Calculated properties

Q: What does HSE06 give for NiC6N2H4Br2 in Pmc21?
A: The calculated band gap is 2.77 eV.